Q: What does r2SCAN give for VPd6In (P4/mmm) (remark: other calculations of this phase find no net moment)?
A: The magnetic moment per formula unit is 1.17 μB.

Q: What does r2SCAN give for CaOs2Al10 (Cmcm)?
A: The magnetic moment per formula unit is 0.00 μB.

Task: estimate the r2SCAN+U result for K2FeO3 (C2/c).
Answer: magnetic moment per formula unit 0.00 μB

Task: estimate the PBE result for Ni4Mn3Al (Im-3m).
Answer: magnetic moment per formula unit 12.86 μB

Task: estimate the r2SCAN+rVV10 result for BaSi2O5 (Pnma).
Answer: magnetic moment per formula unit 0.00 μB

Task: estimate the r2SCAN+U result for CuCrO4 (P4/nmm).
Answer: magnetic moment per formula unit 0.00 μB

Task: estimate the r2SCAN result for Sc4MgRh (F-43m) (remark: the magnetic order is undecided).
Answer: magnetic moment per formula unit 0.8 μB

Q: What does r2SCAN+rVV10 give for LiBeSb (F-43m)?
A: The magnetic moment per formula unit is 0.00 μB.

Q: What does r2SCAN+rVV10 give for GaNbMoO7 (P-1)?
A: The magnetic moment per formula unit is 0.00 μB.

Task: estimate the r2SCAN+rVV10 result for PbS (P4/mnc).
Answer: magnetic moment per formula unit 0.00 μB

Q: What does PBE give for SmTl (P4/mmm) (remark: 4f moments left out)?
A: The magnetic moment per formula unit is 0.00 μB.

Q: What does r2SCAN give for rosiaite-type CaSb2O6?
A: The magnetic moment per formula unit is 0.00 μB.

Task: estimate the r2SCAN result for Sc5Bi2As2 (Cmce).
Answer: magnetic moment per formula unit 2.67 μB

Q: What does r2SCAN give for Nb4VW3 (Pmmn)?
A: The magnetic moment per formula unit is 0.00 μB.

Task: estimate the HSE06 result for HgAl2S4 (I-4).
Answer: magnetic moment per formula unit 0.00 μB

Q: What does LDA give for ScIr2Pb (Fm-3m)?
A: The magnetic moment per formula unit is 0.38 μB.

Task: estimate the r2SCAN result for Mn2Cl3 (F-43m).
Answer: magnetic moment per formula unit 0.00 μB

Q: What does r2SCAN+rVV10 give for K2P2S6 (Immm)?
A: The magnetic moment per formula unit is 0.00 μB.

Q: What does optB88-vdW give for K2EuGeSe5 (P2_1/c) (remark: in its own antiferromagnetic order)?
A: The magnetic moment per formula unit is 0.00 μB.

Task: estimate the r2SCAN result for PdGa2O5 (P2/m).
Answer: magnetic moment per formula unit 0.00 μB

Q: What does r2SCAN give for Zr8GeSi7 (C2)?
A: The magnetic moment per formula unit is 0.00 μB.

Task: estimate the PBEsol result for EuSiSb2 (P3m1) (remark: another spin order may be lower).
Answer: magnetic moment per formula unit 7.80 μB

Task: estimate the r2SCAN+rVV10 result for SrCa2GeSe2S2 (Cm).
Answer: magnetic moment per formula unit 0.00 μB

Task: estimate the r2SCAN+U result for perovskite-type CdVO3.
Answer: magnetic moment per formula unit 0.00 μB

Task: estimate the r2SCAN+U result for Cs3YFe2O6 (P-3m1).
Answer: magnetic moment per formula unit 0.00 μB

Q: What does r2SCAN give for Y5Si4 (Pnma)?
A: The magnetic moment per formula unit is 0.62 μB.

Task: estimate the r2SCAN result for Zr4SnB2N2 (Pmmn).
Answer: magnetic moment per formula unit 0.00 μB

Task: estimate the r2SCAN result for Tb18RuOs35Si36 (C2) (remark: 4f moments left out).
Answer: magnetic moment per formula unit 0.00 μB

Q: What does r2SCAN give for Fe3NiBi8O16 (C2) (remark: another spin order may be lower)?
A: The magnetic moment per formula unit is 1.99 μB.

Q: What does r2SCAN give for Zr2TiN2 (Immm)?
A: The magnetic moment per formula unit is 0.00 μB.

Task: estimate the r2SCAN+rVV10 result for LaSCl (R-3m).
Answer: magnetic moment per formula unit 0.00 μB

Task: estimate the r2SCAN result for CaAgF5 (P-1).
Answer: magnetic moment per formula unit 0.00 μB